We ran r2SCAN+rVV10 on Y₅Te₅Se₂ [C2/m, No. 12] and found that its selenium electric field gradient (Vzz) is -3.21 ×10²¹ V/m² and its ηQ(Se) is 0.21.